Simulation summary

r2SCAN meta-GGA run on Sc2HfCo3 (P-3m1) finished: Sc 3d contribution to N(EF) in states per eV per Sc atom = 0.27, Hf 5d contribution to N(EF) in states per eV per Hf atom = 0.45, Co 3d contribution to N(EF) in states per eV per Co atom = 0.16
r2SCAN meta-GGA run on CaYAg2 (P4/mmm) finished: Ca 3d contribution to N(EF) in states per eV per Ca atom = 0.57, Y 4d contribution to N(EF) in states per eV per Y atom = 1.04, Ag 4d contribution to N(EF) in states per eV per Ag atom = 0.054
r2SCAN meta-GGA run on Ag6UF12 (R-3) finished: Ag 4d contribution to N(EF) in states per eV per Ag atom = 0.78, U 6d contribution to N(EF) in states per eV per U atom = 0.010, U 5f contribution to N(EF) in states per eV per U atom = 0.042, F 2p contribution to N(EF) in states per eV per F atom = 0.15
r2SCAN meta-GGA run on Y5Ga2Sn (I4/mcm) finished: Y 4d contribution to N(EF) in states per eV per Y atom = 0.80, Ga 4s contribution to N(EF) in states per eV per Ga atom = 0.019, Ga 4p contribution to N(EF) in states per eV per Ga atom = 0.22, Sn 5s contribution to N(EF) in states per eV per Sn atom = 0.005, Sn 5p contribution to N(EF) in states per eV per Sn atom = 0.059
r2SCAN meta-GGA run on MgPdAl (Imma) finished: Pd 4d contribution to N(EF) in states per eV per Pd atom = 0.18, Al 3p contribution to N(EF) in states per eV per Al atom = 0.43
r2SCAN meta-GGA run on Z phase (CrNbN) finished: Cr 3d contribution to N(EF) in states per eV per Cr atom = 0.54, Nb 4d contribution to N(EF) in states per eV per Nb atom = 0.58, N 2p contribution to N(EF) in states per eV per N atom = 0.069
r2SCAN meta-GGA run on Sr2PdAg3In4 (P-4m2) finished: Sr 4d contribution to N(EF) in states per eV per Sr atom = 0.58, Pd 4d contribution to N(EF) in states per eV per Pd atom = 0.23, Ag 4d contribution to N(EF) in states per eV per Ag atom = 0.062, In 5s contribution to N(EF) in states per eV per In atom = 0.055, In 5p contribution to N(EF) in states per eV per In atom = 0.71
r2SCAN meta-GGA run on La2Ru2Cu (Immm) finished: La 5d contribution to N(EF) in states per eV per La atom = 0.29, La 4f contribution to N(EF) in states per eV per La atom = 0.045, Ru 4d contribution to N(EF) in states per eV per Ru atom = 0.75, Cu 3d contribution to N(EF) in states per eV per Cu atom = 0.14
r2SCAN meta-GGA run on Pd6PtZn5 (Immm) finished: Pd 4d contribution to N(EF) in states per eV per Pd atom = 0.17, Pt 5d contribution to N(EF) in states per eV per Pt atom = 0.47, Zn 3d contribution to N(EF) in states per eV per Zn atom = 0.008
r2SCAN meta-GGA run on dhcp gadolinium finished: Gd 5d contribution to N(EF) in states per eV per Gd atom = 0.57, Gd 4f contribution to N(EF) in states per eV per Gd atom = 0.017
r2SCAN meta-GGA run on CsCl-type ErMg finished: Er 5d contribution to N(EF) in states per eV per Er atom = 1.79
r2SCAN meta-GGA run on Hf6PdGe2 (P-62m) finished: Hf 5d contribution to N(EF) in states per eV per Hf atom = 0.84, Pd 4d contribution to N(EF) in states per eV per Pd atom = 0.15, Ge 4s contribution to N(EF) in states per eV per Ge atom = 0.008, Ge 4p contribution to N(EF) in states per eV per Ge atom = 0.26
r2SCAN meta-GGA run on V5Sb (Cmmm) finished: V 3d contribution to N(EF) in states per eV per V atom = 0.79, Sb 5s contribution to N(EF) in states per eV per Sb atom = 0.016, Sb 5p contribution to N(EF) in states per eV per Sb atom = 0.064
r2SCAN meta-GGA run on ZnGaAl2 (P63/mmc) finished: Zn 3d contribution to N(EF) in states per eV per Zn atom = 0.012, Ga 4s contribution to N(EF) in states per eV per Ga atom = 0.15, Ga 4p contribution to N(EF) in states per eV per Ga atom = 0.22, Al 3p contribution to N(EF) in states per eV per Al atom = 0.23
r2SCAN meta-GGA run on BaCaGa2Al2 (P-3m1) finished: Ba 5d contribution to N(EF) in states per eV per Ba atom = 0.52, Ca 3d contribution to N(EF) in states per eV per Ca atom = 0.36, Ga 4s contribution to N(EF) in states per eV per Ga atom = 0.007, Ga 4p contribution to N(EF) in states per eV per Ga atom = 0.48, Al 3p contribution to N(EF) in states per eV per Al atom = 0.43
r2SCAN meta-GGA run on Hf4Mo2C3As3 (C2/c) finished: Hf 5d contribution to N(EF) in states per eV per Hf atom = 0.32, Mo 4d contribution to N(EF) in states per eV per Mo atom = 0.69, C 2p contribution to N(EF) in states per eV per C atom = 0.070, As 4s contribution to N(EF) in states per eV per As atom = 0.009, As 4p contribution to N(EF) in states per eV per As atom = 0.090
r2SCAN meta-GGA run on Sr4CuAu3 (Pmm2) finished: Sr 4d contribution to N(EF) in states per eV per Sr atom = 0.68, Cu 3d contribution to N(EF) in states per eV per Cu atom = 0.058, Au 5d contribution to N(EF) in states per eV per Au atom = 0.046
r2SCAN meta-GGA run on BaPd3In2 (Cmcm) finished: Ba 5d contribution to N(EF) in states per eV per Ba atom = 0.28, Pd 4d contribution to N(EF) in states per eV per Pd atom = 0.17, In 5s contribution to N(EF) in states per eV per In atom = 0.057, In 5p contribution to N(EF) in states per eV per In atom = 0.39
r2SCAN meta-GGA run on Sc11Mg9Zn4 (Cmmm) finished: Sc 3d contribution to N(EF) in states per eV per Sc atom = 1.32, Zn 3d contribution to N(EF) in states per eV per Zn atom = 0.017
r2SCAN meta-GGA run on TiIn (Pnma) finished: Ti 3d contribution to N(EF) in states per eV per Ti atom = 0.77, In 5s contribution to N(EF) in states per eV per In atom = 0.021, In 5p contribution to N(EF) in states per eV per In atom = 0.16
r2SCAN meta-GGA run on Hf2C (P-3m1) finished: Hf 5d contribution to N(EF) in states per eV per Hf atom = 0.68, C 2p contribution to N(EF) in states per eV per C atom = 0.14
r2SCAN meta-GGA run on Hf3V8Sn (P3m1) finished: Hf 5d contribution to N(EF) in states per eV per Hf atom = 0.87, V 3d contribution to N(EF) in states per eV per V atom = 0.98, Sn 5s contribution to N(EF) in states per eV per Sn atom = 0.023, Sn 5p contribution to N(EF) in states per eV per Sn atom = 0.16
r2SCAN meta-GGA run on SrSn4 (Cmcm) finished: Sr 4d contribution to N(EF) in states per eV per Sr atom = 0.32, Sn 5s contribution to N(EF) in states per eV per Sn atom = 0.074, Sn 5p contribution to N(EF) in states per eV per Sn atom = 0.40
r2SCAN meta-GGA run on TbAuIn (P-62m) finished: Tb 5d contribution to N(EF) in states per eV per Tb atom = 0.53, Au 5d contribution to N(EF) in states per eV per Au atom = 0.054, In 5s contribution to N(EF) in states per eV per In atom = 0.022, In 5p contribution to N(EF) in states per eV per In atom = 0.27
r2SCAN meta-GGA run on Zn3In4 (P6/mmm) finished: Zn 3d contribution to N(EF) in states per eV per Zn atom = 0.007, In 5s contribution to N(EF) in states per eV per In atom = 0.12, In 5p contribution to N(EF) in states per eV per In atom = 0.33
r2SCAN meta-GGA run on Zr2FeSb (P21/m) finished: Zr 4d contribution to N(EF) in states per eV per Zr atom = 0.76, Fe 3d contribution to N(EF) in states per eV per Fe atom = 0.66, Sb 5s contribution to N(EF) in states per eV per Sb atom = 0.015, Sb 5p contribution to N(EF) in states per eV per Sb atom = 0.15
r2SCAN meta-GGA run on Mg3RhPd2 (P4/mmm) finished: Rh 4d contribution to N(EF) in states per eV per Rh atom = 0.28, Pd 4d contribution to N(EF) in states per eV per Pd atom = 0.13
r2SCAN meta-GGA run on Sc2IrGa2 (P4/mbm) finished: Sc 3d contribution to N(EF) in states per eV per Sc atom = 0.67, Ir 5d contribution to N(EF) in states per eV per Ir atom = 0.38, Ga 4s contribution to N(EF) in states per eV per Ga atom = 0.006, Ga 4p contribution to N(EF) in states per eV per Ga atom = 0.24
r2SCAN+U run on La4CoMn3O12 (P-1) finished: La 5d contribution to N(EF) in states per eV per La atom = 0.001, La 4f contribution to N(EF) in states per eV per La atom = 0.001, Co 3d contribution to N(EF) in states per eV per Co atom = 0.003, Mn 3d contribution to N(EF) in states per eV per Mn atom = 0.055, O 2p contribution to N(EF) in states per eV per O atom = 0.012
r2SCAN meta-GGA run on RhPdZnIn (F-43m) finished: Rh 4d contribution to N(EF) in states per eV per Rh atom = 0.86, Pd 4d contribution to N(EF) in states per eV per Pd atom = 0.38, Zn 3d contribution to N(EF) in states per eV per Zn atom = 0.008, In 5s contribution to N(EF) in states per eV per In atom = 0.043, In 5p contribution to N(EF) in states per eV per In atom = 0.51
r2SCAN+rVV10 run on PdIrTe4 (P2/m) finished: Pd 4d contribution to N(EF) in states per eV per Pd atom = 0.16, Ir 5d contribution to N(EF) in states per eV per Ir atom = 0.25, Te 5s contribution to N(EF) in states per eV per Te atom = 0.016, Te 5p contribution to N(EF) in states per eV per Te atom = 0.35
r2SCAN+rVV10 run on RbPTeSe3 (C2/m) finished: P 3p contribution to N(EF) in states per eV per P atom = 0.019, Te 5s contribution to N(EF) in states per eV per Te atom = 0.014, Te 5p contribution to N(EF) in states per eV per Te atom = 0.89, Se 4p contribution to N(EF) in states per eV per Se atom = 0.28